{"compound": "BeHgS2", "space_group": "Pmn21", "method": "DFT-PBEsol", "volume of the unit cell [Å³]": 150.4, "number of atoms in the cell": 8}
{"compound": "FrCsAgAlCl6", "space_group": "F-43m", "method": "DFT-PBEsol", "unit-cell volume (40 atoms) [Å³]": 1039}
{"compound": "La2Si2O7", "space_group": "Fd-3m", "method": "MACE-MPA-0+D3(BJ) (machine-learned potential)", "unit-cell volume (88 atoms) [Å³]": 991.4}
{"compound": "Mo3Al4", "space_group": "I4/mmm", "method": "r2SCAN+rVV10", "volume of the unit cell [Å³]": 211.5, "number of atoms in the cell": 14}
{"compound": "In3Al4P4As3", "space_group": "R3m", "method": "MACE-MPA-0 (machine-learned potential)", "conventional cell volume (hexagonal axes) [Å³]": 1012, "number of formula units Z": 3}
{"compound": "TiTaNi2Al4", "space_group": "Pmm2", "method": "DFT-PBEsol", "volume of the conventional unit cell [Å³]": 113.5, "number of atoms in the cell": 8}
{"compound": "Cd2Bi2O4BrCl", "space_group": "Pm", "method": "optB86b-vdW", "unit cell volume [Å³]": 197.1, "number of formula units Z": 1}
{"compound": "delafossite CuAlO2", "space_group": "R-3m", "method": "optB88-vdW", "unit cell volume (hexagonal axes) [Å³]": 122.7, "number of atoms in the cell": 12}
{"compound": "CrO3", "space_group": "R3", "method": "r2SCAN+rVV10", "unit cell volume (hexagonal axes, Z = 9) [Å³]": 550.4}
{"compound": "NaZn4P3", "space_group": "R-3m", "method": "rev-vdW-DF2", "unit cell volume (hexagonal axes, Z = 3) [Å³]": 445.9}
{"compound": "Al2SnO5", "space_group": "Pnnm", "method": "DFT-HSE06", "unit cell volume [Å³]": 399.8, "number of atoms in the cell": 32}
{"compound": "HfZr2C2", "space_group": "C2/m", "method": "DFT-r2SCAN", "cell volume [Å³]": 154.4, "number of atoms in the cell": 10}
{"compound": "CuAgHgGeS3Te", "space_group": "P1", "method": "PET-OMat-S (machine-learned potential)", "unit cell volume (8 atoms) [Å³]": 192.5}
{"compound": "SrAl2ThO6", "space_group": "P4/nbm", "method": "DFT-r2SCAN", "volume of the unit cell [Å³]": 215.6, "number of atoms in the cell": 20}
{"compound": "AgOCN", "space_group": "P2_1/m", "method": "r2SCAN+D4", "unit cell volume (8 atoms) [Å³]": 114.0}
{"compound": "Ni2CuSb", "space_group": "Fm-3m", "method": "DFT-HSE06", "unit-cell volume [Å³]": 208.2, "number of formula units Z": 4}
{"compound": "Sr2ZnI6", "space_group": "C2/m", "method": "DFT-r2SCAN", "cell volume V [Å³]": 3311, "number of formula units Z": 8}
{"compound": "NaW3O8", "space_group": "Amm2", "method": "DFT-r2SCAN", "unit cell volume [Å³]": 293.5, "number of formula units Z": 2}
{"compound": "EuF3", "space_group": "P6_3/m", "method": "DFT-r2SCAN", "unit cell volume (Z = 2) [Å³]": 114.9}
{"compound": "ordered ScSI0.5Br0.5", "space_group": "Pmm2", "method": "r2SCAN+rVV10", "cell volume V (6 atoms) [Å³]": 164.4, "volume per atom [Å³]": 27.40}
{"compound": "NbSi5C3Ge3", "space_group": "P3m1", "method": "DFT-PBEsol", "unit-cell volume [Å³]": 173.0, "number of atoms in the cell": 12}
{"compound": "HfZrO2", "space_group": "P321", "method": "OFR2", "conventional cell volume [Å³]": 149.2, "number of formula units Z": 3}
{"compound": "SnBr2I2", "space_group": "C2/c", "method": "rVV10", "unit cell volume [Å³]": 788.7, "number of atoms in the cell": 20}
{"compound": "NbMo4Pt2Cu", "space_group": "P-4m2", "method": "HISS", "unit cell volume (Z = 1) [Å³]": 120.3}
{"compound": "WVSiGe3", "space_group": "C2", "method": "DFT-r2SCAN", "unit cell volume [Å³]": 174.5, "number of atoms in the cell": 12}
{"compound": "cubic perovskite PbHfO3", "method": "DFT-PBE", "volume of the unit cell [Å³]": 70.69, "number of formula units Z": 1}
{"compound": "Y3IrO7", "space_group": "C222_1", "method": "DFT-PBEsol", "remark": "not the ground state", "cell volume (Z = 4) [Å³]": 561.5, "volume per atom [Å³]": 12.76}
{"compound": "CsICl2", "space_group": "R-3m", "method": "rev-vdW-DF2", "cell volume V (hexagonal axes, 12 atoms) [Å³]": 415.9, "volume per atom [Å³]": 34.66}
{"compound": "AcCoSeO6", "space_group": "P312", "method": "r2SCAN+U", "volume of the conventional unit cell (9 atoms) [Å³]": 113.6, "volume per atom [Å³]": 12.62}
{"compound": "ScAl2CNO", "space_group": "R-3m", "method": "DFT-PBEsol", "volume of the unit cell (hexagonal axes) [Å³]": 398.5, "number of formula units Z": 6}
{"compound": "AlF", "space_group": "P3", "method": "DFT-r2SCAN", "cell volume [Å³]": 859.3, "number of formula units Z": 33}
{"compound": "Ba3PbSn4O12", "space_group": "R3m", "method": "DFT-r2SCAN", "cell volume (hexagonal axes, Z = 3) [Å³]": 840.6, "volume per atom [Å³]": 14.01}